Computed values

Rb₃CePr₂Se₆ (space group C2/m) by r2SCAN+rVV10 => site-projected moment m(Ce), neglecting Pr-4f moments 1.01 Bohr magnetons